Q: What does DFT-r2SCAN give for wurtzite BP in P63mc?
A: The cell length a is 3.191 Å, the c-axis lattice parameter is 5.296 Å, the mass density is 2.972 g/cc, the average nearest-neighbor distance is 1.959 Å and the mean P–neighbor distance (4 nearest neighbors) is 1.965 Å.
Experiment gives BP (cubic, F-43m) a density of 2.9 g/cm³ (298 K).

Task: estimate the DFT-PBEsol result for PbSnAg2Br6 in Cm, no. 8.
Answer: V/N 35 Å³ per atom

Q: What does r2SCAN+U give for MgFe3P3O12 in P1, no. 1?
A: The C44 is 13.2 GPa, the C55 is 15.9 GPa, the C66 is 27.0 GPa, the C14 is -14.4 GPa, the C15 is 1.4 GPa and the C16 is 2.4 GPa.

Q: What does DFT-r2SCAN give for Na2Mo2O7 (sodium dimolybdate) in Cmce, no. 64?
A: The electron DOS effective mass is 12 m_e, the effective conduction band density of states (300 K) is 1.1e+21 cm^-3, the energy separation between the two lowest conduction bands is 0.00 eV, the effective mass (holes) is 8.5 m_e, the density of states effective mass of holes is 14 m_e and the effective density of states for holes at room temperature is 1.3e+21 cm^-3.